First-principles data

Formula; Space group; Functional; Remark; Bulk-to-shear modulus ratio; Longitudinal sound velocity v_L [km s⁻¹]; S-wave velocity V_S [km s⁻¹]; Debye velocity [km s⁻¹]; Debye temperature (Θ_D) [K]; κ_min [W/m-K]
Ba2Pd4GaSn; P-3m1; r²SCAN; metallic, and in good metals electrons carry most of the heat; 2.83; 3.43; 1.68; 1.89; 192; 0.44